Calculations on AlGa3Ag4Ba2 [P-4m2] with r2SCAN yield a colour CIELAB (L*) of 86, a colour CIELAB (a*) of -1, a colour CIELAB (b*) of 7 and a colour CIELAB (C*) of 7.